Computed values

r2SCAN with spin-orbit coupling gives Bi2PoTeS in P21/m an E_inv (r2SCAN, negative for inverted bands) of -0.63 eV.